DFT results

[HSE06] a-Si21.5Ta11.3Al2.5O44N20.7 (remark: a learned potential made the glass): calculated bandgap with tail states = 3.354 eV